r2SCAN run on ZrNbSn (I4/mmm) finished: unscreened intraband plasma energy = 3.84 eV, smallest principal Drude plasma energy ħω_p = 3.38 eV, lowest plasmon excitation energy = 16.61 eV, negative of the ratio of the real to the imaginary part of the permittivity at 633 nm = 0.09, solar absorptance at zero transmittance = 44 %, visible transmittance T_vis at a film thickness of 10 nm = 23 %
r2SCAN run on LaAg2 (Cmcm, orthorhombic) finished: unscreened intraband plasma energy = 4.23 eV, smallest principal Drude plasma energy ħω_p = 3.69 eV, lowest plasmon excitation energy = 10.31 eV, negative of the ratio of the real to the imaginary part of the permittivity at 633 nm = 0.35, solar absorptance at zero transmittance = 40 %, visible transmittance T_vis at a film thickness of 10 nm = 27 %
r2SCAN run on CaPt2Cu3 (P6/mmm, hexagonal) finished: unscreened intraband plasma energy = 5.44 eV, smallest principal Drude plasma energy ħω_p = 5.05 eV, lowest plasmon excitation energy = 7.15 eV, negative of the ratio of the real to the imaginary part of the permittivity at 633 nm = 0.46, solar absorptance at zero transmittance = 38 %, visible transmittance T_vis at a film thickness of 10 nm = 35 %
r2SCAN run on ZrTiCu2Ge4 (P4mm, tetragonal) finished: unscreened intraband plasma energy = 4.10 eV, smallest principal Drude plasma energy ħω_p = 3.33 eV, lowest plasmon excitation energy = 17.66 eV, solar absorptance at zero transmittance = 42 %, visible transmittance T_vis at a film thickness of 10 nm = 19 %, energy width ΔE of the hyperbolic window = 0.00 eV
r2SCAN run on Y3CuIn5 (P-62m, hexagonal) finished: unscreened intraband plasma energy = 3.21 eV, smallest principal Drude plasma energy ħω_p = 2.54 eV, lowest plasmon excitation energy = 12.48 eV, solar absorptance at zero transmittance = 44 %, visible transmittance T_vis at a film thickness of 10 nm = 23 %, energy width ΔE of the hyperbolic window = 0.00 eV
r2SCAN run on Ti2Al4C5 (R-3m, rhombohedral) finished: unscreened intraband plasma energy = 2.61 eV, smallest principal Drude plasma energy ħω_p = 0.81 eV, lowest plasmon excitation energy = 21.01 eV, solar absorptance at zero transmittance = 62 %, visible transmittance T_vis at a film thickness of 10 nm = 49 %, energy width ΔE of the hyperbolic window = 0.32 eV
r2SCAN run on CeNiSi (I4_1md, tetragonal) finished: unscreened intraband plasma energy = 2.00 eV, smallest principal Drude plasma energy ħω_p = 1.49 eV, lowest plasmon excitation energy = 14.59 eV, negative of the ratio of the real to the imaginary part of the permittivity at 633 nm = 0.18, solar absorptance at zero transmittance = 43 %, visible transmittance T_vis at a film thickness of 10 nm = 26 %
r2SCAN run on La2Ni4AgSb3 (P-4m2, tetragonal) finished: unscreened intraband plasma energy = 3.22 eV, smallest principal Drude plasma energy ħω_p = 1.88 eV, lowest plasmon excitation energy = 13.76 eV, solar absorptance at zero transmittance = 49 %, visible transmittance T_vis at a film thickness of 10 nm = 31 %, energy width ΔE of the hyperbolic window = 0.00 eV
r2SCAN run on MgCo4Zn8 (I4/mmm, tetragonal) finished: unscreened intraband plasma energy = 5.14 eV, smallest principal Drude plasma energy ħω_p = 3.95 eV, lowest plasmon excitation energy = 13.19 eV, negative of the ratio of the real to the imaginary part of the permittivity at 633 nm = 0.05, solar absorptance at zero transmittance = 40 %, visible transmittance T_vis at a film thickness of 10 nm = 25 %
r2SCAN run on TiCuSiP (P4/nmm) finished: unscreened intraband plasma energy = 3.00 eV, smallest principal Drude plasma energy ħω_p = 2.17 eV, lowest plasmon excitation energy = 19.29 eV, solar absorptance at zero transmittance = 47 %, visible transmittance T_vis at a film thickness of 10 nm = 23 %, energy width ΔE of the hyperbolic window = 0.00 eV
r²SCAN+rVV10 run on Y6Bi3Sb2Te (C2/m, monoclinic) finished: unscreened intraband plasma energy = 3.03 eV, smallest principal Drude plasma energy ħω_p = 2.94 eV, lowest plasmon excitation energy = 0.74 eV, above-plasmon transparency window width = 0.05 eV, solar absorptance at zero transmittance = 62 %, visible transmittance T_vis at a film thickness of 10 nm = 34 %
r2SCAN run on SrPt2Al (R-3m, rhombohedral) finished: unscreened intraband plasma energy = 4.28 eV, smallest principal Drude plasma energy ħω_p = 3.39 eV, lowest plasmon excitation energy = 12.75 eV, negative of the ratio of the real to the imaginary part of the permittivity at 633 nm = 0.58, solar absorptance at zero transmittance = 36 %, visible transmittance T_vis at a film thickness of 10 nm = 36 %
r2SCAN run on TiGe (Cmcm, orthorhombic) finished: unscreened intraband plasma energy = 2.87 eV, smallest principal Drude plasma energy ħω_p = 2.75 eV, lowest plasmon excitation energy = 18.47 eV, negative of the ratio of the real to the imaginary part of the permittivity at 633 nm = 0.01, solar absorptance at zero transmittance = 47 %, visible transmittance T_vis at a film thickness of 10 nm = 30 %
r2SCAN run on La12GeSi6 (Im-3) finished: unscreened intraband plasma energy = 1.11 eV, lowest plasmon excitation energy = 12.58 eV, negative of the ratio of the real to the imaginary part of the permittivity at 633 nm = 0.06, solar absorptance at zero transmittance = 44 %, visible transmittance T_vis at a film thickness of 10 nm = 23 %, interband ε_2 averaged over 800–2500 nm = 36
r2SCAN run on ZrTa3N6 (P2_1/m, monoclinic) finished: unscreened intraband plasma energy = 1.89 eV, smallest principal Drude plasma energy ħω_p = 1.30 eV, lowest plasmon excitation energy = 16.14 eV, solar absorptance at zero transmittance = 67 %, visible transmittance T_vis at a film thickness of 10 nm = 53 %, energy width ΔE of the hyperbolic window = 0.00 eV
r2SCAN run on GdNiSi2 (Cmcm, orthorhombic) finished: unscreened intraband plasma energy = 4.54 eV, smallest principal Drude plasma energy ħω_p = 3.52 eV, lowest plasmon excitation energy = 16.84 eV, solar absorptance at zero transmittance = 46 %, visible transmittance T_vis at a film thickness of 10 nm = 28 %, energy width ΔE of the hyperbolic window = 0.00 eV
r2SCAN run on Ta3RuB7 (Cmcm, orthorhombic) finished: unscreened intraband plasma energy = 4.09 eV, smallest principal Drude plasma energy ħω_p = 3.72 eV, negative of the ratio of the real to the imaginary part of the permittivity at 633 nm = 0.19, solar absorptance at zero transmittance = 36 %, visible transmittance T_vis at a film thickness of 10 nm = 16 %, energy width ΔE of the hyperbolic window = 0.00 eV
r2SCAN run on La2Mg4CuAg (Amm2, orthorhombic) finished: unscreened intraband plasma energy = 3.36 eV, smallest principal Drude plasma energy ħω_p = 3.09 eV, lowest plasmon excitation energy = 10.91 eV, negative of the ratio of the real to the imaginary part of the permittivity at 633 nm = 0.59, solar absorptance at zero transmittance = 35 %, visible transmittance T_vis at a film thickness of 10 nm = 24 %
r2SCAN run on Mg5In4Al (P4/mmm, tetragonal) finished: unscreened intraband plasma energy = 9.14 eV, smallest principal Drude plasma energy ħω_p = 9.03 eV, lowest plasmon excitation energy = 11.66 eV, negative of the ratio of the real to the imaginary part of the permittivity at 633 nm = 0.52, solar absorptance at zero transmittance = 13 %, visible transmittance T_vis at a film thickness of 10 nm = 12 %
r2SCAN run on AgGa6Al2 (P-6m2, hexagonal) finished: unscreened intraband plasma energy = 9.90 eV, lowest plasmon excitation energy = 13.65 eV, negative of the ratio of the real to the imaginary part of the permittivity at 633 nm = 3.4, solar absorptance at zero transmittance = 7 %, visible transmittance T_vis at a film thickness of 10 nm = 9 %, energy width ΔE of the hyperbolic window = 0.00 eV
r²SCAN+rVV10 run on HgSnSe (Cmme, orthorhombic) finished: unscreened intraband plasma energy = 3.45 eV, smallest principal Drude plasma energy ħω_p = 3.01 eV, lowest plasmon excitation energy = 14.03 eV, solar absorptance at zero transmittance = 47 %, visible transmittance T_vis at a film thickness of 10 nm = 14 %, energy width ΔE of the hyperbolic window = 0.00 eV
r2SCAN run on Hf2CuGa2 (C2/m) finished: unscreened intraband plasma energy = 3.53 eV, smallest principal Drude plasma energy ħω_p = 3.15 eV, lowest plasmon excitation energy = 16.38 eV, negative of the ratio of the real to the imaginary part of the permittivity at 633 nm = 0.05, solar absorptance at zero transmittance = 46 %, visible transmittance T_vis at a film thickness of 10 nm = 31 %
r2SCAN run on VMoCr2 (F-43m, cubic) finished: unscreened intraband plasma energy = 5.26 eV, lowest plasmon excitation energy = 10.56 eV, solar absorptance at zero transmittance = 41 %, visible transmittance T_vis at a film thickness of 10 nm = 11 %, interband ε_2 averaged over 800–2500 nm = 26
r²SCAN+rVV10 run on In6GaBi2 (C2/m, monoclinic) finished: unscreened intraband plasma energy = 6.09 eV, smallest principal Drude plasma energy ħω_p = 5.21 eV, lowest plasmon excitation energy = 11.61 eV, negative of the ratio of the real to the imaginary part of the permittivity at 633 nm = 1.3, solar absorptance at zero transmittance = 17 %, visible transmittance T_vis at a film thickness of 10 nm = 13 %
r2SCAN run on NpRh3Zn2 (P-3m1, trigonal) finished: unscreened intraband plasma energy = 3.62 eV, smallest principal Drude plasma energy ħω_p = 3.56 eV, lowest plasmon excitation energy = 15.02 eV, solar absorptance at zero transmittance = 43 %, visible transmittance T_vis at a film thickness of 10 nm = 18 %, energy width ΔE of the hyperbolic window = 0.00 eV
r2SCAN run on Mg2IrPd (P4/mmm) finished: unscreened intraband plasma energy = 5.87 eV, smallest principal Drude plasma energy ħω_p = 5.64 eV, lowest plasmon excitation energy = 15.74 eV, negative of the ratio of the real to the imaginary part of the permittivity at 633 nm = 0.53, solar absorptance at zero transmittance = 35 %, visible transmittance T_vis at a film thickness of 10 nm = 28 %
r2SCAN run on Sr2PtCu2 (Immm, orthorhombic) finished: unscreened intraband plasma energy = 4.23 eV, smallest principal Drude plasma energy ħω_p = 2.98 eV, lowest plasmon excitation energy = 6.61 eV, negative of the ratio of the real to the imaginary part of the permittivity at 633 nm = 0.22, solar absorptance at zero transmittance = 47 %, visible transmittance T_vis at a film thickness of 10 nm = 44 %
r2SCAN run on Zr5Ga2Bi2 (Cmce, orthorhombic) finished: unscreened intraband plasma energy = 2.28 eV, smallest principal Drude plasma energy ħω_p = 2.05 eV, lowest plasmon excitation energy = 16.38 eV, solar absorptance at zero transmittance = 50 %, visible transmittance T_vis at a film thickness of 10 nm = 29 %, energy width ΔE of the hyperbolic window = 0.00 eV
r2SCAN run on Li4Ag4Au (I4/mmm, tetragonal) finished: unscreened intraband plasma energy = 5.24 eV, smallest principal Drude plasma energy ħω_p = 5.05 eV, lowest plasmon excitation energy = 8.02 eV, negative of the ratio of the real to the imaginary part of the permittivity at 633 nm = 2.9, solar absorptance at zero transmittance = 17 %, visible transmittance T_vis at a film thickness of 10 nm = 47 %
r2SCAN run on LaPdAuSi2 (I-4m2, tetragonal) finished: unscreened intraband plasma energy = 5.27 eV, smallest principal Drude plasma energy ħω_p = 4.85 eV, lowest plasmon excitation energy = 14.64 eV, solar absorptance at zero transmittance = 45 %, visible transmittance T_vis at a film thickness of 10 nm = 31 %, energy width ΔE of the hyperbolic window = 0.00 eV
r2SCAN run on SrWNiP2 (I-4m2, tetragonal) finished: unscreened intraband plasma energy = 2.66 eV, smallest principal Drude plasma energy ħω_p = 2.43 eV, lowest plasmon excitation energy = 17.21 eV, solar absorptance at zero transmittance = 56 %, visible transmittance T_vis at a film thickness of 10 nm = 31 %, energy width ΔE of the hyperbolic window = 0.00 eV
r2SCAN run on Pd7InGa2 (I4/mmm, tetragonal) finished: unscreened intraband plasma energy = 4.54 eV, smallest principal Drude plasma energy ħω_p = 4.14 eV, negative of the ratio of the real to the imaginary part of the permittivity at 633 nm = 0.33, solar absorptance at zero transmittance = 36 %, visible transmittance T_vis at a film thickness of 10 nm = 25 %, energy width ΔE of the hyperbolic window = 0.00 eV